Crystal	Symmetry	Method	Mean distance from the Mg site to its 4 nearest neighbours [Å]
CdMg3Se2STe	Cm	r2SCAN	2.602